Computed values

According to PBEsol+U+SOC, KLaSSe in R3m, #160 has a calculated minimum direct band gap of 2.509 eV.